Calculated properties

At the PBEsol+DMFT level, Cu substituting for Ni (site 2 of 4) in Pt3PdNi4 in P4mm (25% Cu) shows a highest long-lived on-site d-electron moment in the paramagnetic (PM) phase of 0.523 Bohr magnetons and a maximum short-time (τ = 0) d-shell moment of 1.065 Bohr magnetons.
According to r2SCAN, Sc6SiAs2S3 in C2/m has an average volume per atom of 19.2 A^3/atom.
At the r2SCAN level, BaLaMnN4 in P21/m shows a heat of formation of -0.92 eV atom⁻¹.
According to r2SCAN, bcc Fe in Im-3m (spins up-up-down) (remark: doubtful) has an energy relative to the FM-initialized state of 221.2 meV per Fe atom.
According to r2SCAN, ScAg8 in I4/mmm has an ε′(633 nm) of -8.5 and an ε″(633 nm) of 8.8.
At the r2SCAN+rVV10 with HSE06 band edges level, a trigonal MgCl2(0001)/cubic ZnS(110) stack shows a VBO (MgCl2 relative to ZnS) of -2.19 eV and a CBO (MgCl2 relative to ZnS) of 1.41 eV.
According to HSE06, TlDy2CuS4 in Cmcm (remark: 4f levels left out) has a calculated Eg (direct) of 2.14 eV, a calculated Eg^SOC of 1.68 eV and a calculated Eg^dir (with SOC) of 2.12 eV.
At the r2SCAN+U level, Sr4MnTiO8 in Cmmm (300 K) shows a lattice thermal conductivity κL in the a direction of 8.1 W/mK, a b-axis lattice thermal conductivity of 6.3 W/mK and a LTC along the c-axis of 8.1 W/mK.
According to LDA, O in P42/mnm (at 3 GPa) has a lowest q = 0 optical phonon frequency ν_opt (minus sign if imaginary) of 79.03 cm-1.
At the HSE06 level, KNaNbOF5 in Pna21 shows a calculated Eg (direct) of 6.53 eV and a calculated Eg^SOC of 6.51 eV.
According to r2SCAN with HSE06 band edges, O-site N (N_O) in CaGe2O5 in Pbam (4h site at (0.16, 0.07, 0.5)) (remark: further charges may be stable) has a FWHM at 300 K of the luminescence from hole capture by a centre of charge -1 of 0.70 eV.
At the r2SCAN+U+rVV10 level, RbAgCoBr4 in P21/m shows a cobalt electric field gradient (Vzz) of 0.54 ×10²¹ V/m², an electric field gradient asymmetry η at the cobalt nucleus of 0.70, a magnitude of e²qQ/h at the Co site of 5.50 MHz and a frequency of the uppermost Co NQR line of 1.12 MHz.
At the r2SCAN level, V2Fe3Rh3 in Pmmm shows a Drude plasma frequency of 4.08 eV, an rms Fermi velocity ⟨v_F²⟩^(1/2) of 3.34 ×10⁵ m/s, a ρλ of 11.1 ×10⁻¹⁶ Ω m², a lowest plasma frequency ωp of 3.65 eV, a Drude plasma energy (maximum over directions) of 4.61 eV and a resistivity–mean free path product along the best axis of 8.74 ×10⁻¹⁶ Ω m².
At the r2SCAN+U level, MgFeSiO4 in Pnma shows a Mg RMS displacement per axis at 298 K of 0.076 angstrom, a Fe RMS displacement per axis at 298 K of 0.073 angstrom, a Si RMS displacement per axis at 298 K of 0.063 angstrom and an O RMS displacement per axis at 298 K of 0.076 angstrom.
According to r2SCAN, strontium metaniobate in C2/m (300 K) has a frequency below which phonons contribute 50% of κL in 100 nm grains of 92 cm-1 and a frequency below which phonons contribute 90% of κL in 100 nm grains of 409 cm-1.
At the r2SCAN + SOC level, C8H15B9O2Ru in P21 shows a valence-band spin splitting of 29 meV, a linear-in-k valence-band spin-splitting parameter of 0.19 eV Å and a conduction-electron spin splitting of 0.00 meV.